Formula, Symmetry, Functional, Result
Ni5Al2Ge, I4/mmm, r2SCAN, Ni 3d partial density of states at the Fermi level per eV per Ni atom 0.56; Al 3p partial density of states at the Fermi level per eV per Al atom 0.23; Ge 4s partial density of states at the Fermi level per eV per Ge atom 0.038; Ge 4p partial density of states at the Fermi level per eV per Ge atom 0.28
Ba8SnGe2, No. 12, r2SCAN, Ba 5d partial density of states at the Fermi level per eV per Ba atom 0.40; Sn 5s partial density of states at the Fermi level per eV per Sn atom 0.014; Sn 5p partial density of states at the Fermi level per eV per Sn atom 0.17; Ge 4s partial density of states at the Fermi level per eV per Ge atom 0.017; Ge 4p partial density of states at the Fermi level per eV per Ge atom 0.078
HfZrSnC, No. 164, r2SCAN, Hf 5d partial density of states at the Fermi level per eV per Hf atom 0.46; Zr 4d partial density of states at the Fermi level per eV per Zr atom 0.69; Sn 5s partial density of states at the Fermi level per eV per Sn atom 0.022; Sn 5p partial density of states at the Fermi level per eV per Sn atom 0.22; C 2p partial density of states at the Fermi level per eV per C atom 0.060